Calculated properties

[vdW-DF-cx] Hf2SnVSe8 [No. 156] (remark: doubtful: it includes the strain energy of another functional's geometry): formation energy per atom = -0.9 eV atom⁻¹
[r2SCAN+rVV10] Ba13Sn8Si6P22 [No. 121]: ΔE_hull = 0.0 meV atom⁻¹, cohesive energy of the solid = 4.21 eV atom⁻¹, ρ_calc = 4.48 g/cc, formation energy with SOC = -0.873 eV atom⁻¹
[optPBE-vdW] Zr3GaN [No. 63]: formation energy per atom = -1.1 eV atom⁻¹
[GGA-PBEsol] VNiGe [No. 11]: formation energy per atom = -0.4 eV atom⁻¹